DFT results

Within r²SCAN, Ca3GeN3 [R-3] is found to have a conventional cell volume (hexagonal axes) of 677.5 Å³ and a number of atoms in the cell of 42.
Within r2SCAN+D3, C15 LaRu2 [Fd-3m] is found to have a unit cell volume of 445.9 Å³ and a number of formula units Z of 8.
zavaritskite (BiOF) [P4/nmm] was studied in LDA, where its cell volume equals 84.80 Å³, its number of atoms in the cell equals 6 and its volume per atom equals 14.13 Å³.
W5V4 [C2/m] was studied in PBEsol, where its volume of the unit cell (18 atoms) equals 259.6 Å³.
Within PBEsol, wurtzite zinc monoselenide [P6_3mc] is found to have a unit cell volume (Z = 2) of 89.45 Å³.
Within PET-OMat-S (machine-learned potential), TaYBa2F12 [C222] is found to have a cell volume of 513.9 Å³ and a number of formula units Z of 2.
Al2PdNi3Mg2 [I4mm] was studied in r²SCAN, where its volume of the unit cell (Z = 2) equals 213.6 Å³ and its volume per atom equals 13.35 Å³.
Pt2MoW [Cmmm] was studied in PBEsol, where its unit cell volume equals 120.0 Å³, its number of formula units Z equals 2 and its volume per atom equals 15.00 Å³.
Within r²SCAN, zincblende indium monoantimonide [F-43m] is found to have a volume of the conventional unit cell (8 atoms) of 281.6 Å³ and a volume per atom of 35.21 Å³.
Within r2SCAN+rVV10, rocksalt strontium monoxide is found to have a volume of the conventional unit cell of 135.8 Å³ and a number of atoms in the cell of 8.
Within optB86b-vdW, GaTl3S3 [P-1] is found to have a cell volume (14 atoms) of 369.0 Å³.
Within r2SCAN+rVV10, HfSi6C7 [R3m] is found to have a unit-cell volume (hexagonal axes, Z = 3) of 463.4 Å³.
Within r²SCAN, Fe14VSi [Cmmm] is found to have a unit-cell volume (32 atoms) of 374.7 Å³.
Ir4Zn3Si [I4/mmm] was studied in r²SCAN, where its unit cell volume (Z = 2) equals 212.3 Å³.
Within HISS, InLa2CaO [P4/mmm] is found to have a unit cell volume of 126.9 Å³ and a number of atoms in the cell of 5.
Within r²SCAN, AuPt3Sb8 [R-3] is found to have a unit cell volume (hexagonal axes, 36 atoms) of 847.8 Å³.